## Si3C2Ge [P3m1]
PET-OMat-S (machine-learned potential) results
unit cell volume (6 atoms): 78.99 Å³
volume per atom: 13.16 Å³

## CeNi(BO3)2 [R-3]
r²SCAN+U results
unit cell volume (hexagonal axes): 318.3 Å³
number of atoms in the cell: 30
volume per atom: 10.61 Å³

## Hf₂Pd₃Au₄ [C2/m]
PET-MAD-S 1.6 (machine-learned potential) results
unit cell volume: 303.3 Å³
number of formula units Z: 2

## Pt₁₆BiSb [C2/m]
PBEsol results
unit cell volume: 567.7 Å³
number of atoms in the cell: 36
volume per atom: 15.77 Å³

## TiAgAl₅ [P4/mmm]
PBEsol results
unit cell volume: 117.7 Å³
number of formula units Z: 1
volume per atom: 16.81 Å³

## HfZrH4 [Fd-3m]
PBEsol results
unit cell volume (96 atoms): 840.9 Å³

## Hf₂Ta [P-3m1]
PBE results
unit cell volume (6 atoms): 126.8 Å³

## Sc₂Ti₂O₇ [C2/m]
rigid-ion Morse (force field) results
unit cell volume (Z = 2): 290.7 Å³